At the r²SCAN level, La2Pt4GaAs3 (P-4m2) shows a Ga 4s PDOS per atom integrated over occupied states of 1.2, an occupied Ga 4s band center relative to the Fermi level of -6.77 eV, a Ga 4p PDOS per atom integrated over occupied states of 2.1, an occupied Ga 4p band center relative to the Fermi level of -3.48 eV, an As 4s PDOS per atom integrated over occupied states of 1.6 and an occupied As 4s band center relative to the Fermi level of -11.97 eV.
At the r²SCAN level, the Sc-Pd-Ag compound Sc<sub>3</sub>Pd<sub>2</sub>Ag<sub>4</sub> (C2/c) shows a Sc 3d PDOS per atom integrated over occupied states of 1.8, an occupied Sc 3d band center relative to the Fermi level of -2.31 eV, a Pd 4d PDOS per atom integrated over occupied states of 9.4, an occupied Pd 4d band center relative to the Fermi level of -3.35 eV, an Ag 4d PDOS per atom integrated over occupied states of 9.8 and an occupied Ag 4d band center relative to the Fermi level of -5.49 eV.
According to r²SCAN, CoRh<sub>2</sub>Se<sub>2</sub> (cobalt rhodium selenide) (Ibam) has a Co 3d PDOS per atom integrated over occupied states of 7.9, an occupied Co 3d band center relative to the Fermi level of -2.13 eV, a Rh 4d PDOS per atom integrated over occupied states of 8.3, an occupied Rh 4d band center relative to the Fermi level of -2.52 eV, a Se 4p PDOS per atom integrated over occupied states of 4.2 and an occupied Se 4p band center relative to the Fermi level of -5.41 eV.
At the r²SCAN level, the La-Sc-Ag-Al compound LaScAgAl (F-43m) shows an Ag 4d PDOS per atom integrated over occupied states of 9.7, an occupied Ag 4d band center relative to the Fermi level of -5.04 eV, an Al 3p PDOS per atom integrated over occupied states of 2.5 and an occupied Al 3p band center relative to the Fermi level of -1.50 eV.
According to r²SCAN, BaCaPd<sub>8</sub>B<sub>2</sub> (barium calcium palladium boride) (P6/mmm) has a Ba 5p PDOS per atom integrated over occupied states of 6.0, an occupied Ba 5p band center relative to the Fermi level of -12.89 eV, a Pd 4d PDOS per atom integrated over occupied states of 9.3, an occupied Pd 4d band center relative to the Fermi level of -2.88 eV, a B 2p PDOS per atom integrated over occupied states of 2.4 and an occupied B 2p band center relative to the Fermi level of -4.50 eV.
According to r²SCAN+U, titanium metaphosphate (Cc) has a Ti 3d PDOS per atom integrated over occupied states of 2.0, a mean energy of the filled titanium 3d states measured from the valence band edge of -3.43 eV, a P 3p PDOS per atom integrated over occupied states of 0.9, a mean energy of the filled phosphorus 3p states measured from the valence band edge of -7.73 eV, an O 2p PDOS per atom integrated over occupied states of 4.8 and a mean energy of the filled oxygen 2p states measured from the valence band edge of -5.51 eV.
At the r²SCAN level, the Ba-Pd-Ag-In compound Ba<sub>2</sub>Pd<sub>4</sub>AgIn<sub>3</sub> (P-4m2) shows an In 5s PDOS per atom integrated over occupied states of 1.4, an occupied In 5s band center relative to the Fermi level of -5.57 eV, an In 5p PDOS per atom integrated over occupied states of 2.2 and an occupied In 5p band center relative to the Fermi level of -2.37 eV.
At the r²SCAN+rVV10 level, C<sub>13</sub>H<sub>10</sub>CrO<sub>5</sub> (P-1) shows a Cr 3d PDOS per atom integrated over occupied states of 5.2, a mean energy of the filled chromium 3d states measured from the valence band edge of -1.38 eV, a H 1s PDOS per atom integrated over occupied states of 0.6, a mean energy of the filled hydrogen 1s states measured from the valence band edge of -6.13 eV, a C 2p PDOS per atom integrated over occupied states of 2.6 and a mean energy of the filled carbon 2p states measured from the valence band edge of -5.50 eV.
At the r²SCAN+rVV10 level, Sc3SbTe3 (I4132) shows a Te 5s PDOS per atom integrated over occupied states of 1.8, an occupied Te 5s band center relative to the Fermi level of -11.23 eV, a Te 5p PDOS per atom integrated over occupied states of 4.6 and an occupied Te 5p band center relative to the Fermi level of -2.78 eV.
At the r²SCAN+rVV10 level, Au<sub>2</sub>Br<sub>2</sub>ORb<sub>6</sub> (C2/m) shows a Rb 4p PDOS per atom integrated over occupied states of 6.0, a mean energy of the filled rubidium 4p states measured from the valence band edge of -11.11 eV, an Au 5d PDOS per atom integrated over occupied states of 10, a mean energy of the filled gold 5d states measured from the valence band edge of -2.48 eV, an O 2p PDOS per atom integrated over occupied states of 5.4 and a mean energy of the filled oxygen 2p states measured from the valence band edge of -0.06 eV.
At the r²SCAN level, V3CrMn2 (P4/mmm) shows a V 3d PDOS per atom integrated over occupied states of 3.9, an occupied V 3d band center relative to the Fermi level of -1.83 eV, a Cr 3d PDOS per atom integrated over occupied states of 5.2, an occupied Cr 3d band center relative to the Fermi level of -1.64 eV, a Mn 3d PDOS per atom integrated over occupied states of 5.9 and an occupied Mn 3d band center relative to the Fermi level of -2.32 eV.
At the r²SCAN level, the Pd-Ag-Au-In compound PdAgAuIn (F-43m) shows an In 5s PDOS per atom integrated over occupied states of 1.2, an occupied In 5s band center relative to the Fermi level of -6.37 eV, an In 5p PDOS per atom integrated over occupied states of 2.4 and an occupied In 5p band center relative to the Fermi level of -3.65 eV.
At the r²SCAN level, Rb<sub>2</sub>Li<sub>3</sub>F<sub>5</sub> (rubidium lithium fluoride) (Ibam) shows a Rb 4p PDOS per atom integrated over occupied states of 6.0, a mean energy of the filled rubidium 4p states measured from the valence band edge of -7.26 eV, a F 2p PDOS per atom integrated over occupied states of 5.9 and a mean energy of the filled fluorine 2p states measured from the valence band edge of -0.76 eV.
According to r²SCAN, W<sub>2</sub>OsB<sub>2</sub> (tungsten osmium boride) (Pnnm) has a W 5d PDOS per atom integrated over occupied states of 4.9, an occupied W 5d band center relative to the Fermi level of -4.18 eV, an Os 5d PDOS per atom integrated over occupied states of 6.9, an occupied Os 5d band center relative to the Fermi level of -4.10 eV, a B 2p PDOS per atom integrated over occupied states of 2.6 and an occupied B 2p band center relative to the Fermi level of -6.03 eV.
According to r²SCAN, CdGeO<sub>5</sub>Ti (C2/c) has a Ge 4p PDOS per atom integrated over occupied states of 1.0, a mean energy of the filled germanium 4p states measured from the valence band edge of -3.95 eV, an O 2p PDOS per atom integrated over occupied states of 5.0 and a mean energy of the filled oxygen 2p states measured from the valence band edge of -2.23 eV.
At the r²SCAN level, SrPdCuSb<sub>2</sub> (strontium palladium copper antimonide) (P4/nmm) shows a Pd 4d PDOS per atom integrated over occupied states of 9.4, an occupied Pd 4d band center relative to the Fermi level of -3.48 eV, a Cu 3d PDOS per atom integrated over occupied states of 9.8, an occupied Cu 3d band center relative to the Fermi level of -2.98 eV, a Sb 5s PDOS per atom integrated over occupied states of 1.7 and an occupied Sb 5s band center relative to the Fermi level of -9.60 eV.
According to r²SCAN, alpha-trisilicon tetranitride has a Si 3p PDOS per atom integrated over occupied states of 1.1, a mean energy of the filled silicon 3p states measured from the valence band edge of -5.22 eV, a N 2p PDOS per atom integrated over occupied states of 4.6 and a mean energy of the filled nitrogen 2p states measured from the valence band edge of -3.91 eV.
At the r²SCAN level, Sr2IrCu3Sn4 (P-4m2) shows a Sn 5p PDOS per atom integrated over occupied states of 3.2 and an occupied Sn 5p band center relative to the Fermi level of -2.92 eV.
At the r²SCAN level, Y2ScMg8 (C2/m) shows an Y 4d PDOS per atom integrated over occupied states of 2.8, an occupied Y 4d band center relative to the Fermi level of -1.27 eV, a Sc 3d PDOS per atom integrated over occupied states of 2.2 and an occupied Sc 3d band center relative to the Fermi level of -1.04 eV.
At the r²SCAN level, the Mg-Ir-Ga compound MgIr<sub>2</sub>Ga<sub>2</sub> (P4/mbm) shows an Ir 5d PDOS per atom integrated over occupied states of 8.2, an occupied Ir 5d band center relative to the Fermi level of -2.95 eV, a Ga 4s PDOS per atom integrated over occupied states of 1.1, an occupied Ga 4s band center relative to the Fermi level of -7.71 eV, a Ga 4p PDOS per atom integrated over occupied states of 2.4 and an occupied Ga 4p band center relative to the Fermi level of -4.34 eV.
At the r²SCAN level, the La-Pt-Ga compound La<sub>2</sub>Pt<sub>3</sub>Ga<sub>6</sub> (P-62m) shows a La 5d PDOS per atom integrated over occupied states of 2.0, an occupied La 5d band center relative to the Fermi level of -2.69 eV, a La 4f PDOS per atom integrated over occupied states of 0.2, an occupied La 4f band center relative to the Fermi level of -1.94 eV, a Pt 5d PDOS per atom integrated over occupied states of 8.9 and an occupied Pt 5d band center relative to the Fermi level of -3.57 eV.
At the r²SCAN+rVV10 level, NiPdTaTe<sub>3</sub> (nickel palladium tantalum telluride) (P2<sub>1</sub>/m) shows a Te 5s PDOS per atom integrated over occupied states of 1.8, an occupied Te 5s band center relative to the Fermi level of -11.61 eV, a Te 5p PDOS per atom integrated over occupied states of 4.2 and an occupied Te 5p band center relative to the Fermi level of -3.40 eV.
According to r²SCAN, the Pd-Pt-Bi compound Pd<sub>7</sub>Pt<sub>2</sub>Bi<sub>2</sub> (Imm2) has a Bi 6p PDOS per atom integrated over occupied states of 3.0 and an occupied Bi 6p band center relative to the Fermi level of -4.19 eV.
At the r²SCAN level, the Np-Sn compound NpSn<sub>3</sub> (Pm-3m) shows a Sn 5p PDOS per atom integrated over occupied states of 2.4 and an occupied Sn 5p band center relative to the Fermi level of -3.15 eV.
According to r²SCAN+rVV10, ScCrTe<sub>4</sub> (scandium chromium telluride) (Imma) has a Sc 3d PDOS per atom integrated over occupied states of 1.8, a Cr 3d PDOS per atom integrated over occupied states of 4.9, an occupied Cr 3d band center relative to the Fermi level of -1.75 eV, a Te 5s PDOS per atom integrated over occupied states of 1.8, an occupied Te 5s band center relative to the Fermi level of -10.65 eV and a Te 5p PDOS per atom integrated over occupied states of 4.4.
At the r²SCAN level, Mn3Fe5 (Cmmm) shows a Mn 3d PDOS per atom integrated over occupied states of 5.7, an occupied Mn 3d band center relative to the Fermi level of -2.74 eV, a Fe 3d PDOS per atom integrated over occupied states of 6.8 and an occupied Fe 3d band center relative to the Fermi level of -2.45 eV.
At the r²SCAN level, BaSc4In5 (P4/mmm) shows a Ba 5p PDOS per atom integrated over occupied states of 5.9, an occupied Ba 5p band center relative to the Fermi level of -14.23 eV, a Sc 3d PDOS per atom integrated over occupied states of 1.9, an occupied Sc 3d band center relative to the Fermi level of -1.65 eV, an In 5s PDOS per atom integrated over occupied states of 1.3 and an occupied In 5s band center relative to the Fermi level of -5.81 eV.
At the r²SCAN level, SrAg<sub>4</sub>F<sub>12</sub> (strontium silver fluoride) (Im-3m) shows an Ag 4d PDOS per atom integrated over occupied states of 9.1, an occupied Ag 4d band center relative to the Fermi level of -3.26 eV, a F 2p PDOS per atom integrated over occupied states of 5.6 and an occupied F 2p band center relative to the Fermi level of -3.48 eV.
According to r²SCAN, PrRe<sub>4</sub>Si<sub>2</sub> (praseodymium rhenium silicide) (Cmmm) has a Pr 5d PDOS per atom integrated over occupied states of 2.3, an occupied Pr 5d band center relative to the Fermi level of -2.42 eV, a Re 5d PDOS per atom integrated over occupied states of 5.9, an occupied Re 5d band center relative to the Fermi level of -2.91 eV, a Si 3p PDOS per atom integrated over occupied states of 2.9 and an occupied Si 3p band center relative to the Fermi level of -3.31 eV.
At the r²SCAN level, Ge<sub>2</sub>La<sub>6</sub>Si (Immm) shows a Ge 4p PDOS per atom integrated over occupied states of 2.8, an occupied Ge 4p band center relative to the Fermi level of -2.15 eV, a Si 3p PDOS per atom integrated over occupied states of 2.9 and an occupied Si 3p band center relative to the Fermi level of -1.88 eV.
At the r²SCAN level, the La-Ga-Al compound La<sub>3</sub>Ga<sub>2</sub>Al<sub>4</sub> (C2/m) shows a Ga 4p PDOS per atom integrated over occupied states of 2.4, an occupied Ga 4p band center relative to the Fermi level of -2.02 eV, an Al 3p PDOS per atom integrated over occupied states of 2.2 and an occupied Al 3p band center relative to the Fermi level of -2.07 eV.
According to r²SCAN+U, BiMnO(AsO4) (P-1) has an As 4s PDOS per atom integrated over occupied states of 0.5, a mean energy of the filled arsenic 4s states measured from the valence band edge of -9.68 eV, an As 4p PDOS per atom integrated over occupied states of 1.2, a mean energy of the filled arsenic 4p states measured from the valence band edge of -6.05 eV, an O 2p PDOS per atom integrated over occupied states of 5.0 and a mean energy of the filled oxygen 2p states measured from the valence band edge of -3.77 eV.